{"formula": "CaGaSbO₅", "sg": "C2/c", "xc": "r²SCAN", "shortest Ga–O distance [Å]": 1.83, "shortest Sb–O distance [Å]": 1.96, "shortest Ca–O distance [Å]": 2.32}
{"formula": "Na₅PbO₅", "sg": "C2/m", "xc": "r²SCAN", "magnetization M [Bohr magnetons per atom]": 0.09}